compound  space group  case  functional  result
patrónite (VS$_4$)  -  (10-1) face, outermost layer S (out of 3 S), subsurface 2 S (out of 3 S) and S  r2SCAN+rVV10  γ$_{surf}$ 0.18 J/m2
MgY2SnN4  I-42m  -  HSE12s  Θ$_D$ (elastic) 380.5 K